According to r²SCAN, AgPdP₂O₇ [#5] has an effective mass of electrons of 2.80 m0.
At the r2SCAN+U level, Y₃FeO₆ [#36] shows an effective mass of electrons of 12.00 m0.
At the r2SCAN+rVV10 level, Na₂Cd₂Se₂S [#12] shows an effective mass of electrons of 0.21 m0.
In experiments on SiO2 (amorphous), the electron mass is 0.5 m_e (film, tunnelling effective mass, thermally grown thin oxide, Fowler-Nordheim tunnelling). According to r²SCAN, moganite (silica) [#15] has an effective mass of electrons of 0.50 m0.
According to TPSS, Rb₂AsGeH [#11] has an effective mass of electrons of 0.19 m0.
According to HSE, Rb₄CdAs₂ [#166] (cell parameters taken from K₄CdAs₂) has an effective mass of electrons of 0.26 m0.
According to r2SCAN+rVV10, C₁₁H₁₀N₄ [#2] has an effective mass of electrons of 2.00 m0.
According to r²SCAN, ordered MoSe₁.₆Te₀.₄ [#8] (remark: doubtful) has an effective mass of electrons of 0.63 m0.
At the r²SCAN level, SrMn₂AsP [#107] shows an effective mass of electrons of 0.84 m0.
According to r2SCAN+rVV10, FrTbZnSe₃ [#63] has an effective mass of electrons of 0.49 m0.
According to r²SCAN, B-type samarium oxide has an effective mass of electrons of 1.30 m0.
At the r²SCAN level, Mg₃WN₄ [#12] (+0.5% isotropic strain within the (001) plane) shows an effective mass of electrons of 1.27 m0.
According to r²SCAN, La2CuInSe5 [Pnma] has an effective mass of electrons of 0.37 m0.
At the r2SCAN+rVV10 level, PuBr₂F [#194] shows an effective mass of electrons of 21.00 m0.
At the r2SCAN+rVV10 level, Rb₂TaBr₆ [#225] shows an effective mass of electrons of 1.70 m0.
At the r2SCAN+rVV10 level, C34H26 [P-1] shows an effective mass of electrons of 3.30 m0.